DFT results

With DFT-r2SCAN, we obtain for Rh2WMg (P4/mmm, No. 123) a K_0 of 180 GPa.
With r2SCAN+U, we obtain for FeMg2O4 (Cmmm, No. 65) a K_0 of 135 GPa.
In the lab, CuAlS2 (I-42d) shows a bulk modulus of 99 GPa (chalcopyrite). With SCAN, we obtain for chalcopyrite copper aluminium disulphide (I-42d, No. 122) a K_0 of 90 GPa.
With DFT-r2SCAN, we obtain for TlY3Mg2 (P-3m1, No. 164) a K_0 of 51 GPa.
Calculations on InCu4Ge (F-43m, No. 216) with DFT-r2SCAN yield a K_0 of 118 GPa.
With DFT-PBEsol, we obtain for Al4Ni3Ru (P4/mmm, No. 123) a K_0 of 184 GPa.
Calculations on TiSe7 (P21/m, No. 11) with r2SCAN+D4 yield a K_0 of 25 GPa.
With DFT-r2SCAN, we obtain for CsCl-type AgLi a K_0 of 47 GPa.
With r2SCAN+rVV10, we obtain for Au3Sc3Sb4 (I-43d, No. 220) a K_0 of 95 GPa.
Calculations on Y3PdAl3Si2 (P-62m) with DFT-r2SCAN yield a K_0 of 100 GPa.
Calculations on ULi3N3 (I4mm, No. 107) with DFT-r2SCAN yield a K_0 of 81 GPa.
With r2SCAN+U, we obtain for AlGaNi2Li2O6 (C2, No. 5) a K_0 of 172 GPa.
With DFT-r2SCAN, we obtain for Ir5Mo4Nb (P4/mmm, No. 123) a K_0 of 320 GPa.
Calculations on Pt12Y2Si7 (P-3, No. 147) with DFT-r2SCAN yield a K_0 of 198 GPa.
With DFT-r2SCAN, we obtain for Y6C3OS2 (C2/m, No. 12) a K_0 of 115 GPa.
With DFT-r2SCAN, we obtain for V10Ga6C (P-31m) a K_0 of 161 GPa.
Calculations on ZnPrCa2 (I4/mmm, No. 139) with r2SCAN+rVV10 yield a K_0 of 30 GPa.
Calculations on SnIrSr (C2/m, No. 12) with DFT-r2SCAN yield a K_0 of 52 GPa.
With DFT-r2SCAN, we obtain for GeSiO4 (I-4) a K_0 of 28 GPa.
Calculations on ZrMn7Li16Te8O48 (R3, No. 146) with r2SCAN+U yield a K_0 of 152 GPa.
With DFT-r2SCAN, we obtain for Al2AgIr2MnTi2 (P-4m2, No. 115) a K_0 of 205 GPa.
Calculations on NbTa3N4 (P-6m2, No. 187) with DFT-r2SCAN yield a K_0 of 354 GPa.
Calculations on CoScTe (F-43m) with DFT-r2SCAN yield a K_0 of 121 GPa.
With DFT-r2SCAN, we obtain for Ag2ScLa2 (P4/mbm, No. 127) a K_0 of 55 GPa.